First-principles data

formula; space group; functional; remark; ΔE_mix vs. Amm2 Al₄PAsSb₂ and Amm2 In₄PAsSb₂ [meV per atom]
AlIn₃PAsSb₂; Amm2; r²SCAN+rVV10; doubtful: it includes the strain energy of another functional's geometry; 18.39